* NiAu2CuSn2 (space group Immm): PET-OMat-S (machine-learned potential) lowest Γ-point phonon frequency excluding acoustic modes (imaginary reported as negative) 47.50 cm-1
* cubic BaNbO$_3$ (100) on a tetragonal Cu$_2$ZnSiTe$_4$ (001) substrate: r2SCAN+rVV10 with HSE06 band edges (remark: this method failed a lab check: a barrier's change between two metals on one substrate) φ$_{Bn}$ -0.01 eV, φ$_{Bp}$ 0.89 eV
* BaSrCu$_2$Ge$_2$ (space group P-3m1, #164): DFT-r2SCAN Ba 5p PDOS per atom integrated over occupied states 6.0, E$_F$-referenced center of mass of the occupied Ba 5p partial DOS -13.38 eV, Cu 3d PDOS per atom integrated over occupied states 9.7, E$_F$-referenced center of mass of the occupied Cu 3d partial DOS -2.84 eV, Ge 4s PDOS per atom integrated over occupied states 1.7, E$_F$-referenced center of mass of the occupied Ge 4s partial DOS -8.02 eV
* BaAu (space group Fm-3m, #225): DFT-r2SCAN N_5d(E$_F$) of Ba in states/(eV·Ba atom) 0.73, N_5d(E$_F$) of Au in states/(eV·Au atom) 0.020
* Ba$_2$PdGe$_2$Si (space group Pmm2, #25), (111) surface: RPBE RPBE-calculated adsorption energy E$_{ads}$ for CO -0.96 eV
* Sr2RhNbO6 (space group R-3): DFT-r2SCAN stiffness matrix element C$_{11}$ 251 GPa, stiffness matrix element C$_{12}$ 173 GPa, stiffness matrix element C$_{13}$ 142 GPa, stiffness matrix element C$_{33}$ 245 GPa, stiffness matrix element C$_{44}$ 74.1 GPa, stiffness matrix element C$_{14}$ 11.1 GPa
* C$_{32}$H$_{36}$N$_8$O$_2$Tl$_2$ (space group P-1, #2): r2SCAN+rVV10 bulk modulus 13 GPa
* Ag$_4$AuSn (space group C2, #5): BEEF-vdW DOS near E$_F$ (about ±0.2 eV) 0.283 states/eV per atom
* NaLa$_2$TaSO$_5$ (space group Pc, #7): MACE-MPA-0+D3(BJ) (machine-learned potential) speed of sound (shear waves, polycrystal) 2.236 km s⁻¹, Debye temperature from elastic constants 293.2 K
* Pd$_4$In$_3$ (space group R-3, #148): r2SCAN+SOC volume per atom 17 Å^3/atom
* C$_{16}$H$_{14}$MnN$_8$ (space group P2$_1$/c, #14): r2SCAN+rVV10 stiffness matrix element C$_{11}$ 12.4 GPa, stiffness matrix element C$_{12}$ 11.8 GPa, stiffness matrix element C$_{13}$ 4.5 GPa, stiffness matrix element C$_{22}$ 18.9 GPa, stiffness matrix element C$_{23}$ 6.8 GPa, stiffness matrix element C$_{33}$ 23.8 GPa
* Ca$_6$SnO$_8$ (space group Fm-3m, #225): DFT-PBEsol theoretical lowest direct bandgap 3.295 eV